DFT results

formula, symmetry, theory, result
SrNiN3, "C2/m, no. 12", r²SCAN, second-order elastic constant C46 0.4 GPa
LiBaGe2, "Pnma, no. 62", r²SCAN, second-order elastic constant C11 99.5 GPa; second-order elastic constant C12 26.5 GPa; second-order elastic constant C13 11.7 GPa; second-order elastic constant C22 69.1 GPa; second-order elastic constant C23 12.5 GPa; second-order elastic constant C33 84.8 GPa
SrZnNi(PO4)2, "P-1, no. 2", r2SCAN+U, second-order elastic constant C44 54.6 GPa; second-order elastic constant C55 48.2 GPa; second-order elastic constant C66 52.3 GPa; second-order elastic constant C14 11.7 GPa; second-order elastic constant C15 17.2 GPa; second-order elastic constant C16 9.8 GPa
C6H5NO7PbS, "P-1, no. 2", r2SCAN+rVV10, second-order elastic constant C44 11.5 GPa; second-order elastic constant C55 11.1 GPa; second-order elastic constant C66 11.2 GPa; second-order elastic constant C14 -0.9 GPa; second-order elastic constant C15 7.9 GPa; second-order elastic constant C16 1.0 GPa
RhSbS, "Pca21, no. 29", r²SCAN, second-order elastic constant C44 68.3 GPa; second-order elastic constant C55 65.8 GPa; second-order elastic constant C66 69.9 GPa
ZnGaAlSe4, "I-4, no. 82", r²SCAN, second-order elastic constant C16 0.5 GPa
Ca2SnTe3, "Immm, no. 71", r2SCAN+rVV10, second-order elastic constant C44 16.8 GPa; second-order elastic constant C55 47.1 GPa; second-order elastic constant C66 16.6 GPa
C6H6N4, "P21/c, no. 14", r2SCAN+rVV10, second-order elastic constant C46 11.1 GPa